1. ZrNb3O (P4/nmm): r2SCAN meta-GGA phonon-limited resistivity at 300 K along the most conductive direction (r2SCAN) 21.57 micro-ohm cm, ratio of the largest to the smallest principal resistivity calculated with r2SCAN 16.16, r2SCAN electron-phonon resistivity at 77 K in the Ziman approximation 4.79 micro-ohm cm, temperature coefficient of the phonon-limited resistivity at 300 K in r2SCAN 0.365 % per K, electron transport lifetime τ_tr at 300 K (Drude model, r2SCAN) 4.7 fs, plasma energy ħω_p (r2SCAN) 5.76 eV
2. ScIrGe (Pnma): r2SCAN meta-GGA phonon-limited resistivity at 300 K along the most conductive direction (r2SCAN) 70.44 micro-ohm cm
3. LiPd6Te (I4/mmm): r2SCAN meta-GGA phonon-limited resistivity at 300 K along the most conductive direction (r2SCAN) 10.74 micro-ohm cm
4. ErMgHg2 (Fm-3m): r2SCAN meta-GGA phonon-limited resistivity at 300 K along the most conductive direction (r2SCAN) 9.78 micro-ohm cm, ratio of the largest to the smallest principal resistivity calculated with r2SCAN 1.00, r2SCAN electron-phonon resistivity at 77 K in the Ziman approximation 2.11 micro-ohm cm, temperature coefficient of the phonon-limited resistivity at 300 K in r2SCAN 0.343 % per K, Drude scattering time τ at 300 K 13.2 fs, plasma energy ħω_p (r2SCAN) 6.15 eV